Computed values

In6P5As in Pm, Sn_As defect, 1 in 4 by DFT-LDA => computed E_gap (HOMO-LUMO) 0.000 eV
ordered ScTa0.5Nb0.5O4 in C2, V_Sc^0 defect (site 1 of 2), 24-atom cell by sX-LDA => computed E_gap (HOMO-LUMO) 1.597 eV, total magnetic moment per cell 3 Bohr magnetons, maximum site-projected spin moment 0.764 Bohr magnetons